Calculated properties

We ran r2SCAN on FeCo3Pd4Ni6 (space group Pm) and found that its volume of the unit cell (Z = 1) is 170.6 Å³.
We ran PBEsol on indium scandium aluminum nitride (InSc3Al2N6) (space group P3m1, no. 156) and found that its unit-cell volume (Z = 1) is 157.4 Å³.
When BiSn4Se5 (space group I4) is calculated with r²SCAN+rVV10, the volume of the conventional unit cell is 548.2 Å³ and the number of formula units Z is 2.
We ran r2SCAN on scandium hafnium nitride (ScHf2N3) (space group P63/mmc, no. 194) and found that its unit-cell volume (12 atoms) is 139.8 Å³ and its volume per atom is 11.65 Å³.
When Sn (space group P63/mmc) is calculated with PET-MAD-S 1.6 (machine-learned potential), the volume of the conventional unit cell (8 atoms) is 284.6 Å³.
We ran r2SCAN on molybdenum germanide (MoGe2) (space group Pnma, no. 62) and found that its conventional cell volume (Z = 4) is 188.8 Å³.
When chromium titanium hafnium nitride (CrTiHfN3) (space group P3m1, no. 156) is calculated with SevenNet-0 (machine-learned potential), the volume of the unit cell is 61.75 Å³ and the number of formula units Z is 1.
We ran r2SCAN on Sr2TiGeO6 (space group I41/amd, no. 141) and found that its cell volume V (80 atoms) is 918.4 Å³.
We ran r²SCAN+U on barium iron oxide (Ba9FeO10) (space group P-3m1, no. 164) and found that its unit cell volume is 427.8 Å³ and its number of formula units Z is 1.
We ran PBEsol on lithium gallium sulfide (LiGaS2) (space group I-42d, no. 122) and found that its unit cell volume is 315.1 Å³ and its number of atoms in the cell is 16.
We ran r2SCAN on intermetallic La2RhPt3Zn4 (space group P-4m2, no. 115) and found that its unit cell volume is 190.9 Å³, its number of formula units Z is 1 and its volume per atom is 19.09 Å³.
We ran PBEsol on tin lead silicide (Sn2Pb3Si3) (space group Amm2, no. 38) and found that its unit cell volume is 494.1 Å³, its number of formula units Z is 2 and its volume per atom is 30.88 Å³.
When strontium silver sulfide (SrAg2S2) (space group P-3m1, no. 164) is calculated with PET-OMAD-S (machine-learned potential), the unit cell volume is 106.3 Å³, the number of formula units Z is 1 and the volume per atom is 21.25 Å³.
We ran MACE-MPA-0 (machine-learned potential) on YZr2Rh4Zn (space group R-3m) and found that its volume of the unit cell (hexagonal axes, 24 atoms) is 417.8 Å³.
We ran r2SCAN on CsCl-type NaI and found that its volume of the unit cell is 66.05 Å³, its number of atoms in the cell is 2 and its volume per atom is 33.02 Å³.
When nickel cobalt telluride (NiCoTe3) (space group R-3m, no. 166) is calculated with r²SCAN+rVV10, the unit cell volume (hexagonal axes) is 656.4 Å³ and the number of formula units Z is 6.